{"compound": "ScZr₂Cu₃Al₃", "space_group": "#38", "method": "PET-MAD-S 1.6 (machine-learned potential)", "volume [A^3/atom]": 16.5}
{"compound": "Ti₂NbSb", "system": "(110) slab, film thickness ~10 Å, plane indexed on the ordered lattice, Bi replacing the outermost Sb atoms", "method": "PBEsol", "calculated Eg [eV]": 0.00}
{"compound": "Pb₅CdSe₃S₃", "space_group": "#123", "method": "PBEsol", "bulk modulus B0 [GPa]": 56}
{"compound": "Mn2RhS4", "space_group": "C2/m", "method": "r2SCAN", "zz component of the Mn electric-field-gradient tensor in its principal axis system [×10²¹ V/m²]": -1.31, "(Vxx − Vyy)/Vzz at the Mn site": 0.08, "absolute value of eQV_zz/h at the manganese nucleus [MHz]": 10.5, "highest-frequency Mn NQR line [MHz]": 3.14, "zz component of the Rh electric-field-gradient tensor in its principal axis system [×10²¹ V/m²]": -3.73, "(Vxx − Vyy)/Vzz at the Rh site": 0.15}